With r²SCAN, we obtain for In3PdSc4 (P4/mmm, tetragonal) a density of electronic states at εF of 0.62 per eV per atom.

With r²SCAN, we obtain for AuCa2N (R3m, rhombohedral) an average electron effective mass of 0.18 m_e.